Crystal  Symmetry  System  Method  Result
BaAl₄Sb₂O₁₂  I4/m, no. 87  absolute temperature 600 K  r²SCAN  frequency ω at which the normalized cumulative κ_L reaches 50% 71 1/cm; frequency ω at which the normalized cumulative κ_L reaches 90% 297 1/cm
orthorhombic NaMnO₂  -  absolute temperature 600 K  r2SCAN+U  frequency ω at which the normalized cumulative κ_L reaches 50% 144 1/cm; frequency ω at which the normalized cumulative κ_L reaches 90% 493 1/cm
WMoSeS₃  P3m1, no. 156  absolute temperature 600 K  r2SCAN+rVV10  frequency ω at which the normalized cumulative κ_L reaches 50% 99 1/cm; frequency ω at which the normalized cumulative κ_L reaches 90% 145 1/cm
Mg₂SeS  P3m1, no. 156  absolute temperature 300 K  r²SCAN  frequency ω at which the normalized cumulative κ_L reaches 50% 63 1/cm; frequency ω at which the normalized cumulative κ_L reaches 90% 135 1/cm
Al₄(P₂S₆)₃  C2, no. 5  absolute temperature 600 K  r2SCAN+rVV10  frequency ω at which the normalized cumulative κ_L reaches 50% 49 1/cm; frequency ω at which the normalized cumulative κ_L reaches 90% 92 1/cm
strontium manganese sulfide (Sr₂MnS₃)  Pnma, no. 62  absolute temperature 300 K  r²SCAN  frequency ω at which the normalized cumulative κ_L reaches 50% 51 1/cm; frequency ω at which the normalized cumulative κ_L reaches 90% 123 1/cm
NiAs-type IrSn  P63/mmc  at 600 K  r²SCAN  frequency ω at which the normalized cumulative κ_L reaches 50% 57 1/cm; frequency ω at which the normalized cumulative κ_L reaches 90% 109 1/cm
CaGeO3 perovskite  Pnma  at 300 K  r²SCAN  frequency ω at which the normalized cumulative κ_L reaches 50% 95 1/cm; frequency ω at which the normalized cumulative κ_L reaches 90% 288 1/cm
bismuth aluminum sulfide (BiAl₂S₄)  P4/nnc, no. 126  absolute temperature 300 K  r²SCAN  frequency ω at which the normalized cumulative κ_L reaches 50% 34 1/cm; frequency ω at which the normalized cumulative κ_L reaches 90% 221 1/cm
low cordierite Mg₂Al₄Si₅O₁₈  -  absolute temperature 300 K  r²SCAN  frequency ω at which the normalized cumulative κ_L reaches 50% 65 1/cm; frequency ω at which the normalized cumulative κ_L reaches 90% 204 1/cm
α-CsCl  Pm-3m  at 300 K  r2SCAN+rVV10  frequency ω at which the normalized cumulative κ_L reaches 50% 35 1/cm; frequency ω at which the normalized cumulative κ_L reaches 90% 72 1/cm
strontianite (SrCO₃)  Pnma, no. 62  absolute temperature 600 K  r²SCAN  frequency ω at which the normalized cumulative κ_L reaches 50% 70 1/cm